formula & space group & case & theory & remark & result \\
\hline
LaAsO4 & I41/a & N on O's site & HSE06 hybrid DFT & - & (3+/2+) triple donor level above the valence band 1.31 eV; (3+/2+) triple donor level below the conduction band 4.96 eV; (0/−) acceptor level above the valence band 2.79 eV; (0/−) acceptor level below the conduction band 3.48 eV \\
AlN (aluminum nitride) & - & Pt at the Al position (Pt_{Al}) & r2SCAN with HSE06 band edges & - & (0/−) acceptor level above the valence band 3.04 eV; (0/−) acceptor level below the conduction band 2.56 eV; (−/2−) double acceptor level above the valence band 3.75 eV; (−/2−) double acceptor level below the conduction band 1.85 eV; (2−/3−) triple acceptor level above the valence band 4.38 eV; (2−/3−) triple acceptor level below the conduction band 1.22 eV \\
beta-Si3N4 & P6_3/m, no. 176 & Bi at the Si position (Bi_{Si}) & r2SCAN with HSE06 band edges & - & (2−/3−) triple acceptor level above the valence band 5.24 eV; (2−/3−) triple acceptor level below the conduction band 0.53 eV \\
vacancy-ordered double perovskite Cs2TeI6 & - & Tb at the Te position (Tb_{Te}) & r2SCAN+rVV10 with HSE06 band edges & further charges may be stable; 4f levels left out & (0/−) acceptor level above the valence band 0.74 eV; (0/−) acceptor level below the conduction band 1.03 eV \\